First-principles data

Task: estimate the DFT-r2SCAN result for Zn3La2Ca [#123].
Answer: cell volume 155.4 Å³ and number of formula units Z 1

Task: estimate the RPBE result for TaAlBa2O6 [#225].
Answer: cell volume 535.6 Å³ and number of formula units Z 4

Q: What does DFT-PBEsol give for Cu2BeGeO4 [#82]?
A: The cell volume (Z = 2) is 162.0 Å³.

Task: estimate the DFT-r2SCAN result for Ca2Nb2O7 [Fd-3m].
Answer: cell volume 1136 Å³ and number of formula units Z 8